Calculated properties

LDA run on Ga2PAs in Ima2 finished: conventional cell volume = 663.9 Å³, number of atoms in the cell = 32, volume per atom = 20.75 Å³
HSE06 run on Hg2 Mg3 Se1 Te4 in R3m, #160 finished: conventional cell volume (hexagonal axes) = 987.0 Å³, number of formula units Z = 3
r2SCAN+rVV10 run on Cr1 Cs3 Se4 in Aem2, #39 finished: conventional cell volume = 1198 Å³, number of formula units Z = 4, volume per atom = 37.44 Å³
PBEsol run on DyAs in Fm-3m finished: conventional cell volume = 188.3 Å³, number of formula units Z = 4
HSEsol run on Al1 Ga15 Se32 Te8 in I-4, #82 finished: conventional cell volume = 2881 Å³, number of formula units Z = 2, volume per atom = 25.72 Å³
MACE-MPA-0 (machine-learned potential) run on Co3 Sc2 Zr1 in P4/mmm, #123 finished: conventional cell volume = 93.97 Å³, number of formula units Z = 1
GFN1-xTB (tight binding) run on alpha-Sn finished: conventional cell volume (8 atoms) = 275.5 Å³
HSE06 run on Mg4 Se5 Te3 Zn4 in P1, #1 finished: conventional cell volume = 432.0 Å³, number of formula units Z = 1
r²SCAN run on Fe1 K1 Se2 in C2/c, #15 finished: conventional cell volume = 449.9 Å³, number of formula units Z = 4
mBEEF run on O8 Sn3 Zr1 in I-42m, #121 finished: conventional cell volume = 276.2 Å³, number of formula units Z = 2
BLYP run on HfPd4Au in F-43m finished: conventional cell volume (Z = 4) = 425.4 Å³, volume per atom = 17.72 Å³
r²SCAN run on Li3 Se6 Sm1 Y2 in C2/m, #12 finished: conventional cell volume = 565.2 Å³, number of formula units Z = 2
r²SCAN run on Cs2SrHgBi2 in Pmc21 finished: conventional cell volume = 591.1 Å³, number of atoms in the cell = 12
PBEsol run on Al2 Zn1 Zr1 in P4/mmm, #123 finished: conventional cell volume (Z = 1) = 65.79 Å³
PET-OMat-S (machine-learned potential) run on P2 Se1 Te1 Ti2 in Imm2, #44 finished: conventional cell volume = 215.1 Å³, number of formula units Z = 2, volume per atom = 17.92 Å³
PBEsol run on CuAu-ordered InGaSb2 in P-4m2 finished: conventional cell volume = 125.4 Å³, number of atoms in the cell = 4, volume per atom = 31.35 Å³
r2SCAN+rVV10 run on B3 Ga5 P8 in P-4, #81 finished: conventional cell volume = 264.0 Å³, number of formula units Z = 1
PET-OMAD-S (machine-learned potential) run on alpha-SnS (remark: doubtful: it relaxed to a cell whose proportions differ from the given one's by over 8%) finished: conventional cell volume (8 atoms) = 185.8 Å³
r2SCAN+rVV10 run on Cs3Cd2GeBr9 in P-3m1 finished: conventional cell volume (15 atoms) = 498.2 Å³, volume per atom = 33.21 Å³
PBEsol run on ScGeS in P4/nmm finished: conventional cell volume (Z = 2) = 105.4 Å³
r2SCANh run on Cu8B24S13 in P1 finished: conventional cell volume = 563.4 Å³, number of formula units Z = 1, volume per atom = 12.52 Å³
AM05 run on Au1 Cu4 in I4/m, #87 finished: conventional cell volume (10 atoms) = 125.3 Å³
r2SCAN+rVV10 run on La6SnAs4 in Cmcm finished: conventional cell volume (44 atoms) = 1390 Å³, volume per atom = 31.58 Å³
r²SCAN run on Co1 Fe1 Si4 in P4/mmm, #123 finished: conventional cell volume = 76.14 Å³, number of atoms in the cell = 6